Calculated properties

| formula | symmetry | system | theory | mean distance from the Mn site to its 12 nearest neighbours [Å] |
|---|---|---|---|---|
| Ni3Mn5Fe2 | No. 12 | cell parameters taken from Fe2Pt5Ni3 | PBEsol | 2.673 |